First-principles data

At the r²SCAN level, Mg2ScBa (space group P4/mmm) shows an Im ε_inter at ħω = 3 eV of 5.9 and an Im ε_inter at ħω = 5 eV of 4.9.
According to r²SCAN, Zn2CuIr (space group I4/mmm) has a DOS at the Fermi level of 0.26 per eV per atom.